* ordered MgSe<sub>0.75</sub>S<sub>0.25</sub> (space group No. 221): r²SCAN electron Fröhlich coupling constant 1.39, electron-polaron binding energy E<sub>b</sub> 54 meV, electron polaron mass 0.41 m_e, Fröhlich α (holes) 2.53, hole polaron binding energy 100 meV, hole polaron effective mass 1.7 m_e
* InLa<sub>2</sub>Y (space group No. 139): r²SCAN CIELAB lightness L* 83, CIELAB a* 0.00, CIE 1976 b* coordinate 0.00, C* value in CIELAB color space 1
* AlO<sub>6</sub>Sc<sub>3</sub> (space group No. 36): r²SCAN piezoelectric stress coefficient e<sub>33</sub> maximized over crystal orientation 0.59 C/m², max. longitudinal piezo coefficient d 2.9 pC/N, maximum shear piezoelectric charge constant 7.6 pC/N, magnitude of the hydrostatic piezoelectric coefficient d<sub>h</sub> 0.2 pC/N, maximum g<sub>33</sub> over all directions 19.6 mV m/N, largest squared electromechanical coupling coefficient for thickness vibration 0.7 %
* C<sub>2</sub>H<sub>3</sub>KS<sub>3</sub> (space group No. 14), electron transport: r2SCAN + SOC 600 K Seebeck coefficient when doped to 1e+18 carriers per cubic centimeter -748 uV/K, 600 K Seebeck coefficient when doped to 1e+19 carriers per cubic centimeter -550 uV/K, 600 K Seebeck coefficient when doped to 1e+20 carriers per cubic centimeter -351 uV/K, 600 K Seebeck coefficient when doped to 1e+21 carriers per cubic centimeter -149 uV/K
* (10-10) Au<sub>5</sub>Ba surface (space group No. 191), terminated by half a layer of Au, with 2 Au beneath: r²SCAN E<sub>vac</sub> − E<sub>F</sub> 4.83 eV
* delta-O<sub>3</sub>SiSr, C substitutional on O, 2i site at (0.44, 0.69, 0.86): r2SCAN with HSE06 band edges E<sub>CBM</sub> - E(+4/+3) 5.78 eV, E(+3/+2) - E<sub>VBM</sub> 0.74 eV, E<sub>CBM</sub> - E(+3/+2) 5.45 eV, E(+2/+1) - E<sub>VBM</sub> 1.24 eV, E<sub>CBM</sub> - E(+2/+1) 4.95 eV
* PbS<sub>4</sub>Sn<sub>3</sub> (space group No. 65): SOGGA11 highest phonon frequency at q = 0 for the cell used in the calculation 239.0 cm⁻¹
* O<sub>6</sub>PdSr<sub>2</sub>Y (space group No. 225): r²SCAN site-resolved magnetic moment (Pd) 0.33 μB, site-resolved magnetic moment (O) 0.10 μB